{"formula": "TaV3C4", "sg": "Pm-3m", "xc": "PET-MAD-S 1.6 (machine-learned potential)", "conventional cell volume [Å³]": 77.06, "number of atoms in the cell": 8}